DFT results

formula	symmetry	method	lowest zone-center optical phonon frequency (negative if imaginary) [cm^-1]
BaSrCa2Sb2O	I4mm	r²SCAN	65.76